Fr<sub>2</sub>TiTe<sub>3</sub> in Cmcm | r2SCAN+rVV10 | average Bader volume per Fr atom 46.0 Å^3 | average Bader volume per Ti atom 12.0 Å^3 | average Bader volume per Te atom 51.7 Å^3